Q: What does PBEsol+DMFT at 600 K give for Li4CoTiO6 in P2/m (double counting: following, kelvin: 600)?
A: The magnetic-ion contribution to the states at the poorer edge of that gap is 72 %.

Q: What does DFT-PBE give for RbO3Cl in R3m?
A: The total (electronic + ionic) dielectric constant is 5.6.

In experiments on CuAlS2 (I-42d), the band gap is 3.46 eV (chalcopyrite) and the density is 3.47 g/cm³ (chalcopyrite).
Task: estimate the DFT-HSE06 result for chalcopyrite copper aluminum disulfide.
Answer: calculated direct gap E_g^dir 3.15 eV, D_calc 3.44 g/cc and signed distance to the hull of all other phases (positive above) -89 meV per atom

Task: estimate the DFT-PBEsol result for Cu3NiS4 in I-42m.
Answer: formation enthalpy -0.27 eV/atom

Task: estimate the GFN1-xTB (tight binding) result for InGaAlP3 in Imm2.
Answer: polycrystalline shear modulus in the Voigt-Reuss-Hill approximation 33.66 GPa, polycrystalline Young's modulus (Hill) 87.37 GPa, ν_H 0.298, Vickers hardness H_V from an empirical formula 5.083 GPa, polycrystalline longitudinal sound velocity 5.665 km/s and transverse wave speed c_T in a polycrystalline solid 3.040 km/s

Task: estimate the r²SCAN+D4 result for PtIBr in R-3.
Answer: average volume per atom 30.6 Å3/atom

Q: What does DFT-PBEsol give for B2AlN3 in P3m1?
A: The Θ_D (elastic) is 1267 K.

Q: What does DFT-r2SCAN give for CaF2-type nickel disilicide (uniaxial strain ε = -0.75% along [001])?
A: The resistivity–mean free path product in the basal plane is 13.58 10⁻¹⁶ Ω m², the ρλ along the c-axis is 14.90 10⁻¹⁶ Ω m², the total energy per atom referenced to zero strain is 0.250 meV per atom and the uniaxial stress (+ tensile, − compressive) is -0.779 GPa.